- NaPd2B2 [Fddd, no. 70]: r2SCAN unit cell volume (Z = 8) 588.8 Å³, volume per atom 14.72 Å³
- Nb5WSn2 [P-4m2, no. 115]: PET-OMAD-S (machine-learned potential) volume of the unit cell (8 atoms) 142.9 Å³
- Zr6InGa2N3 [C2/m, no. 12]: HSE06 conventional cell volume 394.3 Å³, number of formula units Z 2
- MgSiN2 [Pmc2_1, no. 26]: r2SCAN unit-cell volume 84.56 Å³, number of atoms in the cell 8, volume per atom 10.57 Å³
- BeAl2SnAs4 [I-4, no. 82]: r²SCAN+rVV10 unit cell volume 358.6 Å³, number of formula units Z 2
- Hg4Zn4Se7Te [P3m1, no. 156]: PET-OMat-S (machine-learned potential) unit cell volume 444.6 Å³, number of formula units Z 1
- MgZn3SSe3 [Cm]: HSE06 volume of the conventional unit cell (16 atoms) 369.1 Å³
- Ba3Mg3In2Ga [P-62m, no. 189]: r2SCAN unit-cell volume (Z = 1) 294.5 Å³, volume per atom 32.73 Å³
- K2Ti4O9 [C2/m, no. 12]: HSE06 unit cell volume (60 atoms) 802.2 Å³
- AlB3P3As [Pm]: GFN1-xTB (tight binding) unit cell volume 115.8 Å³, number of formula units Z 1
- Ta6AgAu3 [Amm2]: r2SCAN unit cell volume 350.7 Å³, number of formula units Z 2
- YScO3 [C2/m, no. 12]: r2SCAN volume of the unit cell 294.8 Å³, number of formula units Z 4
- Al2SbAs [P-4m2]: r²SCAN+rVV10 conventional cell volume 103.3 Å³, number of formula units Z 1
- ordered K0.5Na0.5Se3At [R3, no. 146]: PBEsol volume of the conventional unit cell (hexagonal axes, 30 atoms) 1154 Å³
- Pb7Si [P3m1, no. 156]: r2SCAN unit cell volume 310.3 Å³, number of atoms in the cell 8
- Ga4Al2P3SbAs2 [Cm, no. 8]: MACE-MPA-0 (machine-learned potential) unit cell volume 555.9 Å³, number of formula units Z 2, volume per atom 23.16 Å³
- face-centered cubic Pt: GFN1-xTB (tight binding) unit-cell volume 69.23 Å³, number of atoms in the cell 4, volume per atom 17.31 Å³
- Sn3Si [Imm2]: LDA volume of the unit cell 482.5 Å³, number of formula units Z 4, volume per atom 30.16 Å³
- W3Pt6CoCu2 [Cmmm]: SevenNet-l3i5 (machine-learned potential) volume of the conventional unit cell 350.7 Å³, number of formula units Z 2
- V6RhIr [Pm-3, no. 200]: r2SCAN volume of the conventional unit cell 107.3 Å³, number of atoms in the cell 8, volume per atom 13.41 Å³
- Ca4IrSn12 [Im-3m, no. 229]: r2SCAN unit cell volume (Z = 2) 888.4 Å³, volume per atom 26.13 Å³
- KHfTe2 [R3m, no. 160]: PET-OMat-S (machine-learned potential) unit cell volume (hexagonal axes) 379.2 Å³, number of atoms in the cell 12, volume per atom 31.60 Å³
- RhTaO4 [I4_1md, no. 109]: PBEsol cell volume (24 atoms) 266.5 Å³
- Sc2RhZn [P4/mmm, no. 123]: vdW-DF3-opt1 volume of the conventional unit cell 68.14 Å³, number of atoms in the cell 4
- L12 Ni3Sn [Pm-3m]: PBEsol unit-cell volume (4 atoms) 49.72 Å³
- LaYNiS5 [Cc]: r²SCAN+rVV10 conventional cell volume (32 atoms) 689.0 Å³
- MnFeP2 [P2_1/m, no. 11]: r2SCAN unit cell volume 94.64 Å³, number of formula units Z 2
- LaAuGa2 [Cmcm]: r²SCAN+SOC unit-cell volume 333.7 Å³, number of formula units Z 4
- TiSi2C3 [Imm2]: HSE06 cell volume (Z = 2) 134.2 Å³
- CsRbAu2 [Fm-3m]: PBEsol unit-cell volume 510.8 Å³, number of atoms in the cell 16
- K5V10O4F17 [Cmmm]: r²SCAN+U volume of the conventional unit cell 965.5 Å³, number of formula units Z 2, volume per atom 13.41 Å³
- ReFePt2 [Pmmm, no. 47]: PET-OMat-S (machine-learned potential) (remark: not the ground state) cell volume V (Z = 1) 58.05 Å³